Simulation summary

| Compound | Symmetry | Functional | ΔEf [eV atom⁻¹] |
|---|---|---|---|
| ScMnInBi3 | P4/mbm, no. 127 | r²SCAN+rVV10 | -0.24 |